Computed values

When alpha-quartz germanium(IV) oxide (P3_221) is calculated with r²SCAN, the energy of formation is -1.78 eV/atom. When it is measured, the formation enthalpy is -1.904 eV/atom (quartz type). When Heusler AlTiRu2 (Fm-3m) is calculated with GGA-PBEsol, the phonon-limited resistivity at 300 K along the best direction is 21.82 μΩ cm, the ratio of the highest to the lowest resistivity by direction is 1.00 and the resistivity at 300 K of a square wire 8 nm wide is 32.2 μΩ cm. We ran GGA-PBEsol on B1 zirconium(III) nitride (under biaxial strain of -0.75% in the (001) plane) and found that its resistivity times mean free path, ρλ (in the basal plane) is 6.539 10⁻¹⁶ Ω m², its resistivity times mean free path, ρλ (along c) is 6.638 10⁻¹⁶ Ω m², its energy relative to the unstrained cell is 2.739 meV/atom and its mean in-plane stress, positive in tension is -5.119 GPa. When Zn2LiNaSb2 (P-4m2) is calculated with HSE06, on the structure from r2SCAN+rVV10, the electronic permittivity in HSE06 is 13.55. When CoCsO2 (I4_122) is calculated with r2SCAN+U fit to orders, mean field, the mean-field Néel temperature by the fit to orders is 1267 K. We ran r²SCAN on AuEr2 (Pnma) (remark: 4f moments left out) and found that its net moment is 0.00 μB/atom. When LaScO2S (Amm2) is calculated with r²SCAN, the volume is 17.3 Å³/atom. We ran r2SCAN+U+rVV10 on Mn4NBr5 (C2/m) and found that its density is 4.80 g/cm³ and its energy above competing phases is 83 meV/atom.